Calculated properties

Formula & Space group & Theory & Remark & Result \\
\hline
Cu$_{3}$Ag$_{4}$ & I4/mmm & r2SCAN meta-GGA & - & optical reflectivity R at 450 nm 58 %; optical reflectivity R at 550 nm 75 %; optical reflectivity R at 633 nm 90 %; optical reflectivity R at 650 nm 91 % \\
TiN/AlN(0001) & - & r²SCAN with HSE06 band edges & this method failed its lab check & Schottky barrier Φ$_{n}$ 3.37 eV; Schottky barrier Φ$_{p}$ 2.24 eV \\